{"formula": "Zn2SiGeP4", "sg": "Pc, #7", "xc": "MACE-MPA-0 (machine-learned potential)", "unit cell volume [Å³]": 322.3, "number of formula units Z": 2}
{"formula": "ordered Mg0.5Hg0.5Te5", "sg": "C2/m, #12", "xc": "PBE+D3(BJ)", "unit cell volume (24 atoms) [Å³]": 756.7}
{"formula": "TiSrO2Se", "sg": "Pmm2, #25", "xc": "SevenNet-0 (machine-learned potential)", "remark": "doubtful: it relaxed to a cell whose proportions differ from the given one's by over 8%", "unit cell volume (5 atoms) [Å³]": 91.19}
{"formula": "LiAg6F12 (lithium silver fluoride)", "sg": "P-1, #2", "xc": "r²SCAN", "unit cell volume (19 atoms) [Å³]": 264.5}